Ti2B (space group #140) by DFT-PBE → unit cell volume 152.4 Å³, number of formula units Z 4, volume per atom 12.70 Å³
MgTiIrIn (space group #216) by DFT-PBEsol → unit cell volume (Z = 4) 260.6 Å³
GaAlN2 (space group #31) by SevenNet-l3i5+D3(BJ) (machine-learned potential) → unit cell volume (8 atoms) 87.50 Å³
TaRhP (space group P-62m) by DFT-PBEsol → unit cell volume 125.9 Å³, number of formula units Z 3
Pt3Rh (space group #221) by DFT (r2SCAN) → unit cell volume 59.59 Å³, number of atoms in the cell 4
FeRhSi (space group #62) by DFT (r2SCAN) → unit cell volume (12 atoms) 154.3 Å³, volume per atom 12.86 Å³
CaLaMnSbO6 (space group #7) by DFT (r2SCAN) → unit cell volume (20 atoms) 256.0 Å³, volume per atom 12.80 Å³
WCu3 (space group P63/mmc) by vdW-DF3-opt2 → unit cell volume 100.9 Å³, number of atoms in the cell 8, volume per atom 12.61 Å³
TaW2MoP4 (space group #38) by PET-OMat-S (machine-learned potential) → unit cell volume 238.5 Å³, number of formula units Z 2, volume per atom 14.91 Å³
ZnSCl (space group #11) by r²SCAN+D3(BJ) → unit cell volume 112.4 Å³, number of formula units Z 2
MoIrGe2 (space group #4) by DFT (LDA) → unit cell volume (8 atoms) 117.9 Å³
Ca2Ni (space group #2) by PET-OMat-S (machine-learned potential) → unit cell volume (6 atoms) 171.4 Å³